Calculated properties

crystal	space group	method	result
Al4NiCa	Pmma, No. 51	r²SCAN	states at the Fermi level per eV per atom of its element (Ca 3d) 0.24; states at the Fermi level per eV per atom of its element (Ni 3d) 0.24; states at the Fermi level per eV per atom of its element (Al 3p) 0.13
Sc4MgCu2Au	R-3m	r²SCAN	states at the Fermi level per eV per atom of its element (Sc 3d) 1.06; states at the Fermi level per eV per atom of its element (Cu 3d) 0.12; states at the Fermi level per eV per atom of its element (Au 5d) 0.078